DFT results

r²SCAN+rVV10 predicts that YInSe3 in R3m has a layer spacing in the crystal of 9.64 Å and a shortest contact between layers of 3.75 Å.
r²SCAN+rVV10 predicts that TmTe3 in Cmcm has a layer spacing in the crystal of 12.72 Å and a shortest contact between layers of 4.30 Å.
r²SCAN+U+rVV10 gives C4H6NiO6 in P21/c a layer spacing in the crystal of 4.72 Å and a shortest contact between layers of 1.68 Å.
r²SCAN+rVV10 predicts that PdSeO$_3$ in C2/m has a layer spacing in the crystal of 6.23 Å and a shortest contact between layers of 3.07 Å.